Computed values

Ta2Fe3Si (P63/mmc), dilute Cu solute | DFT (r2SCAN) | Cu solution energy E_sol: 0.24 eV | copper solution energy E_sol at saturation: 0.24 eV | relaxation volume of the Cu solute: 0.8 Å3 | solution enthalpy difference (at saturation minus from the element): 0.00 eV
ScHf6N8 (Fm-3m, no. 225), dilute solid solution of copper | DFT (r2SCAN) | Cu solution energy E_sol: 2.28 eV | copper solution energy E_sol at saturation: 2.28 eV | relaxation volume of the Cu solute: 3.4 Å3 | solution enthalpy difference (at saturation minus from the element): 0.00 eV
TiTaCN (P6_3mc, no. 186), dilute solid solution of copper | DFT (r2SCAN) | Cu solution energy E_sol: 2.62 eV | copper solution energy E_sol at saturation: 2.62 eV | relaxation volume of the Cu solute: 1.1 Å3 | solution enthalpy difference (at saturation minus from the element): 0.00 eV